DFT results

Crystal	Space group	Method	Remark	Result
C17H14O3	P-1	r2SCAN+rVV10	-	cell volume V 612.7 Å³; number of atoms in the cell 68; volume per atom 9.010 Å³
ordered MgS0.5Se0.5	P3m1	DFT-PBEsol	-	unit cell volume 97.06 Å³; number of atoms in the cell 4
Ca2PdSi3	Fmmm	DFT-r2SCAN	-	volume of the unit cell (48 atoms) 997.0 Å³
tin diselenide (SnSe2)	C2221	r2SCAN+D3(BJ)	doubtful: it relaxed to a cell whose proportions differ from the given one's by over 8%	volume of the unit cell 807.4 Å³; number of formula units Z 8
Co2PdTe3	P21/m	r2SCAN+rVV10	-	cell volume V (12 atoms) 269.4 Å³
Ag2Cu4Pt3Sn3	P3m1	DFT-PBEsol	-	volume of the unit cell 190.2 Å³; number of formula units Z 1
AgAl3	P63/mmc	DFT-HSE06	-	unit cell volume 146.7 Å³; number of atoms in the cell 8; volume per atom 18.34 Å³
GeSi5	P-3m1	PET-OMAD-S (machine-learned potential)	-	cell volume V (12 atoms) 245.3 Å³